r²SCAN run on Ni4GaGe3 (Cm, monoclinic) finished: reflectance at 450 nm = 44 %, reflectance at 550 nm = 51 %, reflectance at 633 nm = 54 %, reflectance at 650 nm = 54 %
r²SCAN run on BaLaAg4 (Pmmm) finished: reflectance at 450 nm = 45 %, reflectance at 550 nm = 61 %, reflectance at 633 nm = 63 %, reflectance at 650 nm = 63 %